1. V6PdSi in Pm-3: r2SCAN meta-GGA V 3d contribution to N(E_F) in states per eV per V atom 1.35, Pd 4d contribution to N(E_F) in states per eV per Pd atom 0.40, Si 3p contribution to N(E_F) in states per eV per Si atom 0.23
2. InPd12Pt3 in P4/mmm, #123: r2SCAN meta-GGA Pd 4d contribution to N(E_F) in states per eV per Pd atom 1.30, Pt 5d contribution to N(E_F) in states per eV per Pt atom 1.69, In 5s contribution to N(E_F) in states per eV per In atom 0.073, In 5p contribution to N(E_F) in states per eV per In atom 0.17
3. InPaRu in C2/m, #12: r2SCAN meta-GGA Pa 6d contribution to N(E_F) in states per eV per Pa atom 0.37, Pa 5f contribution to N(E_F) in states per eV per Pa atom 0.84, Ru 4d contribution to N(E_F) in states per eV per Ru atom 0.21, In 5s contribution to N(E_F) in states per eV per In atom 0.019, In 5p contribution to N(E_F) in states per eV per In atom 0.24
4. IrNi3 in P63/mmc, #194: r2SCAN meta-GGA Ni 3d contribution to N(E_F) in states per eV per Ni atom 1.33, Ir 5d contribution to N(E_F) in states per eV per Ir atom 0.95